First-principles data

compound; space group; theory; result
Ti8FeCo3In4; P1; DFT-PBEsol; "unit cell volume 260.5 Å³; number of formula units Z 1"
C10H10F6IN2P; C2/m; PET-MAD-S 1.6+D3(BJ) (machine-learned potential); "unit cell volume 718.5 Å³; number of formula units Z 2"
NaYVO4; Pbcm; PBE+U; unit cell volume (28 atoms) 352.0 Å³
Na2FeC5N6H4O3; Pnnm; PET-MAD-S 1.6 (machine-learned potential); "unit cell volume 1110 Å³; number of atoms in the cell 84"
θ-aluminum oxide; -; DFT-r2SCAN; "unit cell volume 187.3 Å³; number of atoms in the cell 20"
Zr2TiPd; Cmcm; DFT-r2SCAN; "unit cell volume 316.2 Å³; number of atoms in the cell 16; volume per atom 19.76 Å³"
MgMnSi4O10; P4/ncc; r2SCAN+U; "unit cell volume 784.0 Å³; number of formula units Z 4; volume per atom 12.25 Å³"
VAgGa2; P4/mmm; AM05; "unit cell volume (4 atoms) 59.03 Å³; volume per atom 14.76 Å³"
CuAuIn; Imma; DFT-r2SCAN; unit cell volume (Z = 4) 229.6 Å³
Bi2Mn2O7; I-42d; r2SCAN+U; "unit cell volume 528.9 Å³; number of formula units Z 4; volume per atom 12.02 Å³"
K2PbP2O7; P-1; DFT-r2SCAN; "unit cell volume 359.0 Å³; number of atoms in the cell 24"
Au2BrCl; Cmm2; r2SCAN+rVV10; "unit cell volume 208.1 Å³; number of formula units Z 2"
ScHfNi2; Cmmm; PET-OMat-S (machine-learned potential); "unit cell volume (Z = 2) 127.2 Å³; volume per atom 15.90 Å³"
MgSc2Co; P4/mmm; DFT-PBEsol; "unit cell volume 75.92 Å³; number of formula units Z 1; volume per atom 18.98 Å³"
NaGaTe2; I-42d; PET-MAD-S 1.6 (machine-learned potential); unit cell volume (16 atoms) 540.5 Å³
Ni2PdSn; Fm-3m; DFT-PBE; "unit cell volume (16 atoms) 227.4 Å³; volume per atom 14.22 Å³"